formula  space group  functional  remark  result
Sc₃RhCu₂  P3̄m1  r2SCAN  -  elastic stiffness constant C11 172 GPa; elastic stiffness constant C12 84.0 GPa; elastic stiffness constant C13 78.5 GPa; elastic stiffness constant C33 178 GPa; elastic stiffness constant C44 38.8 GPa; elastic stiffness constant C14 -6.5 GPa
C₂H₂BNF₄  P2₁  r2SCAN+rVV10  elastically unstable  elastic stiffness constant C46 -0.7 GPa